Ti6Re2Os3Hg5 in Pmmm / r²SCAN+rVV10 / unit-cell volume (16 atoms): 283.7 Å³
YHg in Pm-3m / CHGNet 0.3.0 (machine-learned potential) / cell volume V (2 atoms): 51.95 Å³